Calculated properties

Formula, Symmetry, Case, Functional, Remark, Energy of formation [eV/atom], measured
monoclinic IrRuO4, P21, 2 + 2 superlattice, MS-PBEl, doubtful: it includes the strain energy of another functional's geometry, -0.7, -
trigonal FeIn36Te18Se17, P3m1, -, r2SCAN+rVV10, -, -0.5, -
tetragonal ScCrIr4Ga2, P4/mmm, -, DFT (r2SCAN), -, -0.6, -
triclinic Cu2InAlSe2S2, P1, -, DFT (r2SCAN), -, -0.7, -
wurtzite AlN, P63mc, no spin, DFT (r2SCAN), -, -1.6, "AlN (P63mc): formation enthalpy -76.1 kcal/mol, or -1.65 eV/atom (298 K, dissociation pressure)"
trigonal InB2AsSb2, P3m1, -, DFT (PBEsol), -, 0.3, -
hexagonal Rb2KAs, P63/mmc, -, DFT (r2SCAN), -, -0.4, -
tetragonal CdZnS2, I-42d, -, DFT (LDA), -, -0.8, -
tetragonal NbRh, P4/mmm, -, MS2, -, -0.4, -
rhombohedral YZrPSe, R3m, -, DFT (r2SCAN), -, -1.7, -
Zn2OTe, P41212, -, r2SCAN+rVV10, -, -0.9, -
α-beryllium sulfate, -, -, optB86b-vdW, -, -1.9, "formation enthalpy -1200.8 kJ/mol, or -2.0742 eV/atom (tetragonal, 298 K)"